## La2Ir4AlSi3 in P-4m2
r2SCAN meta-GGA results
ratio of absorption cross-section to particle volume for a small sphere suspended in water at wavelengths of 400 to 700 nm: 16 μm²/μm³
ratio of absorption cross-section to particle volume for a small sphere suspended in water at wavelengths of 700 to 1350 nm: 5.9 μm²/μm³

## CsCl-type AuTm
r2SCAN meta-GGA results
ratio of absorption cross-section to particle volume for a small sphere suspended in water at wavelengths of 400 to 700 nm: 33 μm²/μm³
ratio of absorption cross-section to particle volume for a small sphere suspended in water at wavelengths of 700 to 1350 nm: 3.8 μm²/μm³

## orthorhombic CuRh2Ti3 in Cmmm, orthorhombic
r2SCAN meta-GGA results
ratio of absorption cross-section to particle volume for a small sphere suspended in water at wavelengths of 400 to 700 nm: 14 μm²/μm³
ratio of absorption cross-section to particle volume for a small sphere suspended in water at wavelengths of 700 to 1350 nm: 5.3 μm²/μm³

## tetragonal In5ZrMg2 in I4/mmm, tetragonal
r2SCAN meta-GGA results
ratio of absorption cross-section to particle volume for a small sphere suspended in water at wavelengths of 400 to 700 nm: 11 μm²/μm³
ratio of absorption cross-section to particle volume for a small sphere suspended in water at wavelengths of 700 to 1350 nm: 3.3 μm²/μm³

## orthorhombic Sn4AuBa in Cmcm, orthorhombic
r2SCAN meta-GGA results
ratio of absorption cross-section to particle volume for a small sphere suspended in water at wavelengths of 400 to 700 nm: 13 μm²/μm³
ratio of absorption cross-section to particle volume for a small sphere suspended in water at wavelengths of 700 to 1350 nm: 3.8 μm²/μm³

## La3ScSe4 in Cmmm
r2SCAN+rVV10 results
ratio of absorption cross-section to particle volume for a small sphere suspended in water at wavelengths of 400 to 700 nm: 33 μm²/μm³
ratio of absorption cross-section to particle volume for a small sphere suspended in water at wavelengths of 700 to 1350 nm: 17 μm²/μm³

## tetragonal TiPd2Sb in P4/mmm, tetragonal
r2SCAN meta-GGA results
ratio of absorption cross-section to particle volume for a small sphere suspended in water at wavelengths of 400 to 700 nm: 11 μm²/μm³
ratio of absorption cross-section to particle volume for a small sphere suspended in water at wavelengths of 700 to 1350 nm: 6.3 μm²/μm³

## Ca3Ni2Zn4 in C2/m
r2SCAN meta-GGA results
ratio of absorption cross-section to particle volume for a small sphere suspended in water at wavelengths of 400 to 700 nm: 24 μm²/μm³
ratio of absorption cross-section to particle volume for a small sphere suspended in water at wavelengths of 700 to 1350 nm: 5.4 μm²/μm³

## Y2PtSi3 in Fmmm
r2SCAN meta-GGA results
ratio of absorption cross-section to particle volume for a small sphere suspended in water at wavelengths of 400 to 700 nm: 12 μm²/μm³
ratio of absorption cross-section to particle volume for a small sphere suspended in water at wavelengths of 700 to 1350 nm: 6.1 μm²/μm³

## orthorhombic Sn3NiCa2 in Fmmm, orthorhombic
r2SCAN meta-GGA results
ratio of absorption cross-section to particle volume for a small sphere suspended in water at wavelengths of 400 to 700 nm: 16 μm²/μm³
ratio of absorption cross-section to particle volume for a small sphere suspended in water at wavelengths of 700 to 1350 nm: 7.5 μm²/μm³

## orthorhombic Hf3GeC in Cmcm, orthorhombic
r2SCAN meta-GGA results
ratio of absorption cross-section to particle volume for a small sphere suspended in water at wavelengths of 400 to 700 nm: 14 μm²/μm³
ratio of absorption cross-section to particle volume for a small sphere suspended in water at wavelengths of 700 to 1350 nm: 7.1 μm²/μm³

## trigonal Sn2Sc6O in P-3m1, trigonal
r2SCAN meta-GGA results
ratio of absorption cross-section to particle volume for a small sphere suspended in water at wavelengths of 400 to 700 nm: 16 μm²/μm³
ratio of absorption cross-section to particle volume for a small sphere suspended in water at wavelengths of 700 to 1350 nm: 7.0 μm²/μm³

## tetragonal MnMoV4 in P4/mmm, tetragonal
r2SCAN meta-GGA results
ratio of absorption cross-section to particle volume for a small sphere suspended in water at wavelengths of 400 to 700 nm: 10 μm²/μm³
ratio of absorption cross-section to particle volume for a small sphere suspended in water at wavelengths of 700 to 1350 nm: 4.0 μm²/μm³

## orthorhombic AuCu2Mg in Pmmn, orthorhombic
r2SCAN meta-GGA results
ratio of absorption cross-section to particle volume for a small sphere suspended in water at wavelengths of 400 to 700 nm: 26 μm²/μm³
ratio of absorption cross-section to particle volume for a small sphere suspended in water at wavelengths of 700 to 1350 nm: 1.9 μm²/μm³

## Sr3Ga4Ge2 in C2/m
r2SCAN meta-GGA results
ratio of absorption cross-section to particle volume for a small sphere suspended in water at wavelengths of 400 to 700 nm: 12 μm²/μm³
ratio of absorption cross-section to particle volume for a small sphere suspended in water at wavelengths of 700 to 1350 nm: 7.4 μm²/μm³

## hexagonal SnCoSc3 in P6_3/mmc, hexagonal
r2SCAN meta-GGA results
ratio of absorption cross-section to particle volume for a small sphere suspended in water at wavelengths of 400 to 700 nm: 12 μm²/μm³
ratio of absorption cross-section to particle volume for a small sphere suspended in water at wavelengths of 700 to 1350 nm: 4.5 μm²/μm³

## monoclinic Sn3Au2Ca in C2/m, monoclinic
r2SCAN meta-GGA results
ratio of absorption cross-section to particle volume for a small sphere suspended in water at wavelengths of 400 to 700 nm: 14 μm²/μm³
ratio of absorption cross-section to particle volume for a small sphere suspended in water at wavelengths of 700 to 1350 nm: 4.2 μm²/μm³

## orthorhombic Nb2Ta4Hf in Ama2, orthorhombic
r2SCAN meta-GGA results
ratio of absorption cross-section to particle volume for a small sphere suspended in water at wavelengths of 400 to 700 nm: 12 μm²/μm³
ratio of absorption cross-section to particle volume for a small sphere suspended in water at wavelengths of 700 to 1350 nm: 2.9 μm²/μm³

## tetragonal TcNb4Ta4 in I4/mmm, tetragonal
r2SCAN meta-GGA results
ratio of absorption cross-section to particle volume for a small sphere suspended in water at wavelengths of 400 to 700 nm: 12 μm²/μm³
ratio of absorption cross-section to particle volume for a small sphere suspended in water at wavelengths of 700 to 1350 nm: 5.1 μm²/μm³

## tetragonal InMg2Y in P4/mmm, tetragonal
r2SCAN meta-GGA results
ratio of absorption cross-section to particle volume for a small sphere suspended in water at wavelengths of 400 to 700 nm: 19 μm²/μm³
ratio of absorption cross-section to particle volume for a small sphere suspended in water at wavelengths of 700 to 1350 nm: 6.9 μm²/μm³

## orthorhombic InPd5Sc2 in Pbam, orthorhombic
r2SCAN meta-GGA results
ratio of absorption cross-section to particle volume for a small sphere suspended in water at wavelengths of 400 to 700 nm: 12 μm²/μm³
ratio of absorption cross-section to particle volume for a small sphere suspended in water at wavelengths of 700 to 1350 nm: 4.0 μm²/μm³

## orthorhombic RuMnCr2 in Pmmm, orthorhombic
r2SCAN meta-GGA results
ratio of absorption cross-section to particle volume for a small sphere suspended in water at wavelengths of 400 to 700 nm: 9.9 μm²/μm³
ratio of absorption cross-section to particle volume for a small sphere suspended in water at wavelengths of 700 to 1350 nm: 4.6 μm²/μm³

## tetragonal Rh6VTi in P4/mmm, tetragonal
r2SCAN meta-GGA results
ratio of absorption cross-section to particle volume for a small sphere suspended in water at wavelengths of 400 to 700 nm: 6.0 μm²/μm³
ratio of absorption cross-section to particle volume for a small sphere suspended in water at wavelengths of 700 to 1350 nm: 2.1 μm²/μm³

## orthorhombic In3Ag2Ba in Cmcm, orthorhombic
r2SCAN meta-GGA results
ratio of absorption cross-section to particle volume for a small sphere suspended in water at wavelengths of 400 to 700 nm: 13 μm²/μm³
ratio of absorption cross-section to particle volume for a small sphere suspended in water at wavelengths of 700 to 1350 nm: 3.5 μm²/μm³